Task: estimate the the study of a defect (r²SCAN+rVV10, along one configuration coordinate) result for Ag on Mg's site in MgC20N2F28 [P-1].
Answer: width of the defect's emission band at half its height, at 300 K 0.40 eV and defect's Huang-Rhys factor 2.2

Q: What does r²SCAN+rVV10 give for AgLaSrSe3 [No. 11]?
A: The electron mass (along b) is 0.34 m_e, the electron mass (along a) is 0.39 m_e and the electron mass (normal to the ab plane) is 16 m_e.

Task: estimate the r²SCAN with HSE06 band edges result for a B interstitial (B_i) in Na2RbBO3 [No. 59] (in the growth that favours it most) (remark: further charges may be stable).
Answer: formation energy with Fermi level at valence band top (charge -1) 8.04 eV

Q: What does r²SCAN+rVV10 with HSE06 band edges give for substitutional La on the Sr site (La_Sr) in Sr3GeO [No. 62] (site 4c at 0.01 0.25 0.06, in the growth that favours it most)?
A: The formation energy with Fermi level at valence band top (charge +1) is -0.29 eV and the formation energy with Fermi level at valence band top (charge 0) is 0.44 eV.

Task: estimate the DFT (r2SCAN) result for BiGaO3 [Pcca].
Answer: bulk modulus 94 GPa

Q: What does vdW-DF-cx give for HfSeH2 [R3m]?
A: The mean electron effective mass is 0.31 electron masses.

Q: What does DFT (r2SCAN) give for LuY3O6 [C2]?
A: The mean on site force constant (Lu) is 254 N/m, the mean on site force constant (Y) is 251 N/m and the mean on site force constant (O) is 168 N/m.

Task: estimate the r²SCAN, for the best-conducting or the mean polarisation result for Bi3Ca7O2 [No. 65] (remark: above a zero of ε1 at 1.25 eV that is too damped to count).
Answer: energy of the lowest plasmon for the best-conducting or the mean polarisation 8.93 eV